First-principles data

When tetragonal lutetium tantalate (#115) is calculated with rSCAN, the unit cell volume is 66.69 Å³ and the number of formula units Z is 1.

We ran optPBE-vdW on BaPdZnGa (Cm) and found that its cell volume V (Z = 2) is 202.1 Å³ and its volume per atom is 25.27 Å³.